According to HSE06+SOC, trigonal Bi2Ge2S5 (P-3m1) has an intrinsic electrical conductivity in the a direction divided by the relaxation time at 300 K of 1.5e-05 ×10¹⁸ per Ω m s, an intrinsic electrical conductivity in the a direction divided by the relaxation time at 600 K of 0.018 ×10¹⁸ per Ω m s, an intrinsic electrical conductivity in the a direction divided by the relaxation time at 900 K of 0.25 ×10¹⁸ per Ω m s, an undoped electrical conductivity over relaxation time along the c axis at 300 K of 1.2e-05 ×10¹⁸ per Ω m s, an undoped electrical conductivity over relaxation time along the c axis at 600 K of 0.011 ×10¹⁸ per Ω m s and an undoped electrical conductivity over relaxation time along the c axis at 900 K of 0.11 ×10¹⁸ per Ω m s.
According to DFT-HSE06, Ag in an interstitial position in a-Al–Si–O (25 at.% Al, 12.5 at.% Si and 62.5 at.% O) (remark: this method missed its lab check; a learned potential made the glass; HSE06 spreads holes too much in silica; only 3 of 6 sites gave a value) has a σ of the vertical level E − E_V over sites, q = +2 → +1 of 0.23 eV.
According to DFT-HSE06, CoPt2Rh12 (I4/m) has a mean atomic volume of 13.7 A^3/atom.
At the DFT-r2SCAN level, YbCo2Al8 (Pbam) shows an absorption cross section per unit volume of a small sphere in water from 400 to 700 nm of 11 μm²/μm³ and an absorption cross section per unit volume of a small sphere in water from 700 to 1350 nm of 4.2 μm²/μm³.
According to DFT-r2SCAN, the 193Ir Mössbauer spectrum of SrIrPtAl2 (P4/nmm) has a δ(Ir) relative to metallic Ir of 0.39 mm/s.
At the DFT-r2SCAN level, orthorhombic PdTi2Zn2 (Cmmm) shows a C11 of 234 GPa, a C12 of 81.6 GPa, a C13 of 90.1 GPa, a C22 of 271 GPa, a C23 of 48.0 GPa and a C33 of 222 GPa.
According to DFT-r2SCAN, orthorhombic O8Pu3 (Cmcm) has an E_hull of 110 meV per atom, an energy of cohesion of 5.77 eV per atom, a ρ of 8.47 g/cm3 and a ΔH_f (incl. SOC) of -2.908 eV per atom.
At the DFT-PBEsol level, trigonal KNaSb2Zn2 (P-3m1) shows a Debye temperature derived from elastic moduli of 229.9 K.
According to DFT-r2SCAN, monoclinic AgAu2Zn2 (C2/m) has an electric field gradient V_zz at Ag of 6.84 ×10²¹ V/m², an asymmetry parameter of the electric field gradient at Ag of 0.22, an electric field gradient V_zz at Zn of -1.23 ×10²¹ V/m², an asymmetry parameter of the electric field gradient at Zn of 0.84, an unsigned quadrupole coupling constant (QCC) of Zn of 3.63 MHz and a Zn NQR frequency ν_NQR (highest line) of 0.986 MHz.
At the r2SCAN+rVV10 level, In2SiSe4 (I222) shows an E_form of -0.53 eV per atom.
According to DFT-r2SCAN, orthorhombic Fe14MoSi (Cmmm) has a ρλ figure of merit along the worst transport axis of 22.1 ×10⁻¹⁶ Ω m² and a transport spin polarization of 34 %.
At the r2SCAN+rVV10 level, tetragonal SeSn5Te4 (I4/mmm) shows a partial DOS of Sn 5s states at E_F per eV and Sn atom of 0.003, a partial DOS of Sn 5p states at E_F per eV and Sn atom of 0.026, a partial DOS of Te 5s states at E_F per eV and Te atom of 0.002, a partial DOS of Te 5p states at E_F per eV and Te atom of 0.008 and a partial DOS of Se 4p states at E_F per eV and Se atom of 0.005.